Compound, Symmetry, Theory, Result
CaY2P, R-3m, N12, cell volume V (hexagonal axes) 363.3 Å³; number of atoms in the cell 12
Mo3TiC2Ge2, P3m1, r2SCAN+SOC, cell volume V 106.0 Å³; number of formula units Z 1